Computed values

With r2SCAN, we obtain for trigonal K$_3$H$_2$Cl (P$\bar{3}$m1) a unit cell volume of 154.5 Å³ and a number of atoms in the cell of 6.